We ran r2SCAN+rVV10 on orthorhombic Na₃I₂Br (Immm) and found that its average volume per atom is 30 Å^3/atom.
We ran DFT (LDA) on tetragonal TaNbAgNi (P4mm) and found that its average volume per atom is 15 Å^3/atom.